r²SCAN run on BaCrTeO6 (C2, #5) finished: ω_max = 731 1/cm, maximum ωLO(Γ) = 729 1/cm, mean vibrational frequency = 375 1/cm, equivalent Debye temperature for the first phonon frequency moment = 719 K, vibrational zero-point energy = 69.7 meV per atom